Computed values

[r²SCAN] Mn7Ir4Ga (space group I-4m2, #119): maximum atomic magnetic moment μ_max = 3.81 Bohr magnetons, Js = 0.28 T, absolute spin polarisation at the Fermi level = 19 %, energy by which FM order is favored over the best competing order = -394 meV per magnetic atom